Calculated properties

compound & space group & method & result \\
\hline
Ni₃Sn₂Te₂ & R3̄m, #166 & PET-MAD-S 1.6 (machine-learned potential) & cell volume (hexagonal axes, Z = 3) 406.8 Å³ \\
HfGaIr₂ & Fm3̄m, #225 & CHGNet 0.3.0 (machine-learned potential) & cell volume 256.3 Å³; number of atoms in the cell 16; volume per atom 16.02 Å³ \\